DFT results

Within HSE06, ScHgCsCl6 (space group P312, No. 149) is found to have a density of 3.157 g/cm³, a mean distance to the nearest neighbour of 2.638 Å, a lattice constant a of 6.826 Å, a lattice constant c of 7.705 Å and a mean distance from the Sc site to its 6 nearest neighbours of 2.505 Å.

Nb2CrMg2O8 (space group P21/c, No. 14) was studied in r2SCAN+U, where its density equals 4.73 g/cm³ and its energy above competing phases equals 91 meV/atom.

Within r2SCAN+rVV10, amorphous Si55Mg45 oxide (remark: a learned potential made the glass) is found to have a density of 2.67 g/cm³.

RuZrB (space group Pmma, No. 51) was studied in GGA-PBEsol, where its density equals 8.66 g/cm³, its energy above competing phases equals 50 meV/atom and its states at Fermi level equals 0.32 per eV per atom.